Calculated properties

When antiperovskite Ca3BiN is calculated with HSE06 hybrid DFT, the calculated Eg^dir is 1.05 eV, the calculated band gap in the presence of spin-orbit coupling is 0.63 eV, the calculated density is 4.88 g cm⁻³ and the decomposition energy ΔEd (compound minus competing phases) is -135 meV/atom.

We ran r2SCAN meta-GGA on amorphous Hf81Al19 oxide (remark: a learned potential made the glass) and found that its static k value is 17.709.

When silver aluminum chloride (Ag2AlCl6) [C2/c] is calculated with r2SCAN+rVV10, the PDOS(EF) of silver 4d orbitals per eV per atom of Ag is 0.62, the PDOS(EF) of aluminum 3p orbitals per eV per atom of Al is 0.007 and the PDOS(EF) of chlorine 3p orbitals per eV per atom of Cl is 0.29.

When lithium mercury zinc chloride (Li2HgZnCl6) [R3] is calculated with r2SCAN meta-GGA, the me* in the ab plane is 0.55 m₀ and the electron mass parallel to the c-axis is 0.51 m₀.

We ran r2SCAN+U on Fe2OF3 [Amm2] and found that its opposite-spin valence band edge below the VBM is 1.43 eV and its absolute difference between majority- and minority-spin CBM energies is 2.31 eV.

We ran r2SCAN+rVV10 on sodium plutonium chloride (NaPuCl4) [P4/mmm] and found that its atomic volume is 24.9 Å³ per atom.

When 6H-cadmium diiodide [P-3m1] (at T = 300 K) is calculated with r2SCAN+rVV10, the median phonon MFP for thermal transport is 11 nm, the median speed of heat-carrying phonons is 1.3 km s⁻¹ and the median lifetime of heat-carrying phonons is 6.7 ps.

We ran HSE06 hybrid DFT on a Pd antisite on the Rb site (PdRb) in rubidium palladium selenide (Rb2Pd3Se4) [Fddd] and found that its donor level (+1/0) above Ev is 0.10 eV, its donor level (+1/0) below Ec is 1.52 eV, its acceptor level (0/-1) above Ev is 0.77 eV and its acceptor level (0/-1) below Ec is 0.86 eV.

We ran DFT (PBEsol) on potassium magnesium fluoride (K3Mg2F7) [I4/mmm] (biaxial ε∥ = -3%, (001) plane) and found that its reciprocal of the direction-averaged inverse hole effective mass is 3.294 m₀, its strain energy is 12.22 meV/atom and its direction-averaged in-plane stress σip (positive for tension) is -4.601 GPa.

We ran r2SCAN+rVV10 on Ir-193 Moessbauer spectrometry of Ba-Ir-Au-Bi compound BaIrAuBi2 [P2_1/m] and found that its Ir isomer shift δ (vs. Ir metal) is -0.18 mm/s.

We ran r2SCAN+rVV10 on cesium europium iodide (CsEuI3) [P4/mbm] and found that its atomic volume is 48.1 Å³ per atom.

When the Hf-Pt-Cu compound HfPt6Cu5 [Cmmm] is calculated with r2SCAN meta-GGA, the formation enthalpy is -0.47 eV/atom.

We ran r2SCAN meta-GGA on the Ag-Al compound Ag2Al5 [R-3m] and found that its spectral extent of optical hyperbolicity is 0.00 eV and its mean imaginary dielectric constant ε₂ due to interband transitions at wavelengths of 800 to 2500 nm is 82.

When niobium vanadium oxide (Nb3VO8) [Pmmm] is calculated with rSCAN, the density of states N(E) averaged over approximately EF ± 0.4 eV is 0.406 states/eV per atom, the spin polarisation in the vicinity of the Fermi level is 46.66 % and the max. atomic spin moment ms is 2.006 Bohr magnetons.

We ran r2SCAN meta-GGA on double perovskite Gd2ZnTiO6 and found that its electron band mass is 2.90 m₀.

When the Ho-Au-In compound HoAuIn [P-62m] is calculated with r2SCAN meta-GGA, the electron–phonon coupling constant λ is 0.31, the partial λ of the lowest three phonon branches relative to λ_tot is 46 %, the superconducting critical temperature Tc in the absence of 4f moments is 0.00 K, the superconducting transition temperature from an anisotropic calculation without 4f moments is 0.00 K, the Sommerfeld constant γ including the electron-phonon factor (1 + λ) is 2.9 mJ/(K² mol of formula units) and the D(EF) including both spins is 0.31 per eV per atom.